{"formula": "Ag3AlP2", "sg": "I-42d", "xc": "r2SCAN+rVV10", "volume of the conventional unit cell [Å³]": 432.7, "number of formula units Z": 4}
{"formula": "Sr3Ga2O6", "sg": "I4/mmm", "xc": "HSE", "unit cell volume (Z = 2) [Å³]": 298.7}
{"formula": "Li3Te2", "sg": "C2/m", "xc": "r²SCAN", "volume of the conventional unit cell (20 atoms) [Å³]": 506.8}
{"formula": "In2NAs", "sg": "R3m", "xc": "GGA-PBEsol", "cell volume V (hexagonal axes) [Å³]": 509.6, "number of atoms in the cell": 24, "volume per atom [Å³]": 21.23}
{"formula": "K2LiGaAs2", "sg": "Cmce", "xc": "r²SCAN", "volume of the conventional unit cell (48 atoms) [Å³]": 1188, "volume per atom [Å³]": 24.74}
{"formula": "O", "sg": "P42/mnm", "xc": "LDA", "unit-cell volume (4 atoms) [Å³]": 58.17, "volume per atom [Å³]": 14.54}
{"formula": "KW3Si6N12", "sg": "P-62m", "xc": "r²SCAN", "unit cell volume (Z = 1) [Å³]": 306.5}
{"formula": "Sc5Fe", "sg": "C2/m", "xc": "GGA-PBEsol", "conventional cell volume (Z = 2) [Å³]": 247.9}
{"formula": "K2B3ON3", "sg": "P321", "xc": "r2SCAN+rVV10", "conventional cell volume (9 atoms) [Å³]": 131.4, "volume per atom [Å³]": 14.60}
{"formula": "BiRhO3", "sg": "Pnma", "xc": "GGA-PBEsol", "cell volume (Z = 4) [Å³]": 240.0}
{"formula": "K2Zn3O4", "sg": "C2/c", "xc": "r²SCAN", "unit cell volume (Z = 4) [Å³]": 522.0}
{"formula": "La2CuAl", "sg": "P4/mmm", "xc": "GGA-PBE", "unit cell volume [Å³]": 104.0, "number of atoms in the cell": 4, "volume per atom [Å³]": 26.00}